First-principles data

## HfSiO4 in P-4m2
SevenNet-l3i5 (machine-learned potential) results
volume of the conventional unit cell (Z = 1): 61.90 Å³

## Na2In4ICl5 in No. 12
PET-OMat-S (machine-learned potential) results
unit cell volume: 749.1 Å³
number of atoms in the cell: 24

## NaICl2 in No. 166
PBE results
conventional cell volume (hexagonal axes): 380.3 Å³
number of atoms in the cell: 12

## SiO2 in Pna21
PBE results
cell volume V: 186.7 Å³
number of formula units Z: 4

## NH4H2PO4 in P212121
r2SCAN+rVV10 results
conventional cell volume: 462.7 Å³
number of formula units Z: 4

## WTa3S7Se in No. 156
PBE+D3(BJ) results
unit-cell volume (12 atoms): 225.9 Å³
volume per atom: 18.82 Å³

## CuAg3Bi2O6 in No. 7
SevenNet-0 (machine-learned potential) results
cell volume V (24 atoms): 373.1 Å³
volume per atom: 15.55 Å³

## GaThI in No. 164
r2SCAN+rVV10 results
cell volume V: 180.7 Å³
number of formula units Z: 2

## BeCd4STe4 in Imm2
MACE-MPA-0 (machine-learned potential) results
cell volume (Z = 2): 626.9 Å³

## Fe4Co3 in I4/mmm
EAM (force field) results
volume of the conventional unit cell: 159.8 Å³
number of atoms in the cell: 14
volume per atom: 11.42 Å³

## Rb3CrS3 in No. 2
r2SCAN+rVV10 results
unit cell volume (28 atoms): 835.2 Å³
volume per atom: 29.83 Å³

## GaAl6 in C2/m
PBEsol results
volume of the conventional unit cell (Z = 2): 228.5 Å³